Compound & Symmetry & Theory & Result \\
\hline
NbMn & Pm-3m & r2SCAN meta-GGA & volume of the unit cell 28.40 Å³; number of formula units Z 1; volume per atom 14.20 Å³ \\
AlB5N6 & Cm & rev-vdW-DF2 & volume of the unit cell 207.9 Å³; number of atoms in the cell 24; volume per atom 8.663 Å³ \\